Calculated properties

formula, space group, case, method, result
CuPdSbSe3, P2_12_12_1, 121Sb nuclear gamma resonance (NGR) spectrum, r2SCAN, isomer shift (IS) at the Sb site relative to InSb -4.86 mm/s; signed quadrupole coupling constant (QCC) of Sb 8.82 mm/s; electric field gradient Vzz at Sb -20.1 ×10²¹ V/m²; η of the EFG at Sb 0.38
C3H5NO, P21/c, -, r²SCAN+rVV10, formation enthalpy -0.30 eV atom⁻¹
Sr2SiN2, Cmce, -, r2SCAN, electric field gradient Vzz at Si 7.97 ×10²¹ V/m²; η of the EFG at Si 0.31
GdPdIn, P-62m, "(10-10) face, thickness t = 13.1 Å", PBEsol, net magnetic moment μ 2.40 Bohr magnetons per atom
(BF3)(PF3), P2_1/c, -, r²SCAN+rVV10, volume per atom 14.0 Å3/atom
La5Au2Sn, I4/mcm, -, r2SCAN, La 5d orbital occupancy per atom 2.2; occupied La 5d band center relative to the Fermi level -1.65 eV; La 4f orbital occupancy per atom 0.1; occupied La 4f band center relative to the Fermi level -1.42 eV; Au 5d orbital occupancy per atom 9.5; occupied Au 5d band center relative to the Fermi level -5.01 eV
HgTlCl, P4/nmm, "(100) face, thickness t = 10.9 Å", HSE12, surface ionisation energy 5.04 eV
Bi2WO6, P4_2/mnm, -, r2SCAN, pressure derivative of the band gap -25.5 meV/GPa; calculated bandgap volume deformation potential αV 3.86 eV; calculated direct-gap volume deformation potential aV 3.08 eV; inverse volume compressibility 152 GPa